DFT results

We ran HSE06+D3 on HfZr2S6 [R-3] and found that its volume of the unit cell (hexagonal axes, 27 atoms) is 623.2 Å³.

When K4Na2SbBi [P-6m2] is calculated with DFT-HSE06, the volume of the unit cell is 310.6 Å³ and the number of formula units Z is 1.

We ran r2SCAN+U on CsCrSnCl6 [F-43m] and found that its volume of the unit cell is 1094 Å³ and its number of formula units Z is 4.

We ran DFT-r2SCAN on YLuCu2Te4 [P2/m] and found that its volume of the unit cell (8 atoms) is 222.4 Å³.

We ran DFT-r2SCAN on FeCoIrPt [P4_2/mmc] and found that its volume of the unit cell is 106.6 Å³ and its number of formula units Z is 2.

We ran DFT-r2SCAN on NaCdVO4 [Cmcm] and found that its volume of the unit cell (Z = 4) is 374.4 Å³.

When MoRuGe [P-6m2] is calculated with DFT-PBEsol, the volume of the unit cell (Z = 1) is 42.85 Å³ and the volume per atom is 14.28 Å³.

When Ba3Ge2Bi3 [C2/m] is calculated with r2SCAN+rVV10, the volume of the unit cell is 561.8 Å³ and the number of atoms in the cell is 16.

When LaMgAl [P-62m] is calculated with DFT-r2SCAN, the volume of the unit cell is 241.8 Å³, the number of atoms in the cell is 9 and the volume per atom is 26.87 Å³.

When magnesium selenide (MgSe) [Cmc2_1] is calculated with DFT-r2SCAN, the volume of the unit cell (Z = 24) is 1229 Å³.

When Sn3Si3P8 [P-6] is calculated with DFT-PBEsol, the volume of the unit cell is 344.7 Å³, the number of atoms in the cell is 14 and the volume per atom is 24.62 Å³.

When MgCdO2 [R3m] is calculated with DFT-PBEsol, the volume of the unit cell (hexagonal axes) is 167.8 Å³, the number of formula units Z is 3 and the volume per atom is 13.98 Å³.

When NiFe2MoO6 [R3] is calculated with PBE+U, the volume of the unit cell (hexagonal axes) is 332.1 Å³, the number of atoms in the cell is 30 and the volume per atom is 11.07 Å³.

We ran DFT-PBEsol on titanium dichloride (TiCl2) [Fm-3m] and found that its volume of the unit cell (Z = 4) is 229.3 Å³.

We ran PET-OMAD-S (machine-learned potential) on Ta2ZnC [R-3m] and found that its volume of the unit cell (hexagonal axes) is 166.8 Å³ and its number of atoms in the cell is 12.

When Ni3Sb [Pm-3m] is calculated with MACE-MPA-0 (machine-learned potential), the volume of the unit cell (Z = 1) is 51.68 Å³ and the volume per atom is 12.92 Å³.

We ran DFT-r2SCAN on calcite calcium carbonate [R-3c] and found that its volume of the unit cell (hexagonal axes, Z = 6) is 367.8 Å³ and its volume per atom is 12.26 Å³.

When BaSr2In9 [R-3m] is calculated with DFT-r2SCAN, the volume of the unit cell (hexagonal axes, Z = 3) is 1056 Å³ and the volume per atom is 29.34 Å³.

When TaIr2RuSi2 [I4mm] is calculated with DFT-PBEsol, the volume of the unit cell is 325.8 Å³, the number of atoms in the cell is 24 and the volume per atom is 13.58 Å³.

When Cr4VN3 [P63/mmc] is calculated with DFT-r2SCAN (remark: doubtful), the volume of the unit cell (Z = 2) is 168.6 Å³ and the volume per atom is 10.53 Å³.

We ran rVV10 on h-boron nitride and found that its volume of the unit cell (Z = 2) is 36.43 Å³ and its volume per atom is 9.107 Å³.

When Zr3IrCoNiAl3 [P-6] is calculated with DFT-PBEsol, the volume of the unit cell (Z = 1) is 143.5 Å³.

When GaAl5Sb6 [P3m1] is calculated with DFT-r2SCAN, the volume of the unit cell is 352.4 Å³ and the number of atoms in the cell is 12.

When A15 trivanadium silicide is calculated with DFT-PBE, the volume of the unit cell (8 atoms) is 104.1 Å³.